First-principles data

Within r²SCAN, La4GaSi3 (Pmm2) is found to have a states at the Fermi level of 0.50 per eV per atom.
Within r²SCAN, ZrCu4In (F-43m) is found to have a states at the Fermi level of 0.53 per eV per atom.
CoCu2Se4 (C2/m, no. 12) was studied in r²SCAN, where its states at the Fermi level equals 0.44 per eV per atom.
Sc4CoPd (C2/c) was studied in r²SCAN, where its states at the Fermi level equals 0.78 per eV per atom.
Rh2NbIn (P4/mmm) was studied in r²SCAN, where its states at the Fermi level equals 0.58 per eV per atom.
Nb4RhW3 (Pmmm, no. 47) was studied in r²SCAN, where its states at the Fermi level equals 0.63 per eV per atom.
Ni2Sb2Sm (P4/nmm, no. 129) was studied in r²SCAN, where its states at the Fermi level equals 0.39 per eV per atom.
Mg2Sc2Y3 (Cmmm, no. 65) was studied in r²SCAN, where its states at the Fermi level equals 0.70 per eV per atom.
Within r²SCAN, Mo2Co3Ir3 (Amm2) is found to have a states at the Fermi level of 0.61 per eV per atom.
Within r²SCAN, Ir12Mg2P7 (P-6, no. 174) is found to have a states at the Fermi level of 0.43 per eV per atom.
B6CoY2 (Pbam, no. 55) was studied in r²SCAN, where its states at the Fermi level equals 0.20 per eV per atom.
Hf4Ru5Ta (P4/mmm, no. 123) was studied in r²SCAN, where its states at the Fermi level equals 0.38 per eV per atom.
AgAlSr2Zn6 (C2/m, no. 12) was studied in r²SCAN, where its states at the Fermi level equals 0.45 per eV per atom.
Nb4Pt (C2/m) was studied in r²SCAN, where its states at the Fermi level equals 0.76 per eV per atom.
Ga3RuTi2 (P63/mmc, no. 194) was studied in r²SCAN, where its states at the Fermi level equals 0.49 per eV per atom.
Within r²SCAN, CoGa7La2 (P-4m2, no. 115) is found to have a states at the Fermi level of 0.32 per eV per atom.
Ta3Nb4Pd (Pmmm) was studied in r²SCAN, where its states at the Fermi level equals 0.89 per eV per atom.
IrPd2Se2 (Ibam, no. 72) was studied in r²SCAN, where its states at the Fermi level equals 0.35 per eV per atom.
Tl2CuAuSe4 (I-4) was studied in r²SCAN+rVV10, where its states at the Fermi level equals 0.043 per eV per atom.
GaGeRhRu (F-43m, no. 216) was studied in r²SCAN, where its states at the Fermi level equals 0.25 per eV per atom.
Within r²SCAN, Ag2LaMg (Fm-3m, no. 225) is found to have a states at the Fermi level of 1.10 per eV per atom.
Within r²SCAN, Cu3ScSi2 (Immm, no. 71) is found to have a states at the Fermi level of 0.28 per eV per atom.
AlCaHfIr2 (I-4m2, no. 119) was studied in r²SCAN, where its states at the Fermi level equals 0.45 per eV per atom.
Within r²SCAN, IrLaSn5 (P4/mmm, no. 123) is found to have a states at the Fermi level of 0.51 per eV per atom.
Within r²SCAN, TiTa3Nb6 (P21/m) is found to have a states at the Fermi level of 1.36 per eV per atom.
Ac2Au3Al4Ge (P-4m2) was studied in r²SCAN, where its states at the Fermi level equals 0.36 per eV per atom.
Al3Au4Y2Zn (P-4m2, no. 115) was studied in r²SCAN, where its states at the Fermi level equals 0.45 per eV per atom.
YRuSi2 (Pnma) was studied in r²SCAN, where its states at the Fermi level equals 0.42 per eV per atom.
BCo3Hf (Pm-3m, no. 221) was studied in r²SCAN, where its states at the Fermi level equals 0.25 per eV per atom.
Within r²SCAN, ordered Mg0.7Zn0.3 (C2/m, no. 12) is found to have a states at the Fermi level of 0.34 per eV per atom.
Cu2Pd5SbSr2 (P4/mbm, no. 127) was studied in r²SCAN, where its states at the Fermi level equals 0.19 per eV per atom.
Within r²SCAN, CaGeNiSi2 (I4mm, no. 107) is found to have a states at the Fermi level of 0.27 per eV per atom.